First-principles data

When Pd5La [P6/mmm] is calculated with GGA-PBEsol, the cell volume V is 107.8 Å³ and the number of atoms in the cell is 6.

We ran r²SCAN on GaZn2Cu5 [I4/mmm] and found that its cell volume V (Z = 2) is 196.6 Å³.

We ran r²SCAN on Mn2Ge [Pnma] and found that its cell volume (12 atoms) is 179.9 Å³.

We ran r²SCAN on Ga5InP5As [P3m1] and found that its cell volume is 258.6 Å³ and its number of atoms in the cell is 12.

We ran HSE on Ba5MgSc2Mo2O15 [R-3m] and found that its unit cell volume (hexagonal axes, Z = 3) is 1019 Å³ and its volume per atom is 13.59 Å³.

When SnLa3N2 [I4/mmm] is calculated with mBEEF, the unit-cell volume is 291.2 Å³ and the number of formula units Z is 2.

We ran PET-OMat-S (machine-learned potential) on MgLa2Al7 [P-4m2] and found that its unit cell volume is 218.9 Å³, its number of formula units Z is 1 and its volume per atom is 21.89 Å³.

We ran GGA-PBEsol on ZnMgP [C2/m] and found that its volume of the conventional unit cell is 217.3 Å³ and its number of formula units Z is 4.